Calculated properties

According to r²SCAN, V2HO [R-3m] has a formation energy of -1.17 eV per atom. At the LDA level, InScN2 [P-4m2] shows a formation energy of -1.09 eV per atom. According to r²SCAN, monoclinic FeP4 (iron tetraphosphide) [No. 15] has a formation energy of -0.34 eV per atom. According to r²SCAN, tetragonal Cs2MgI2Cl4 [No. 123] has a formation energy of -1.75 eV per atom.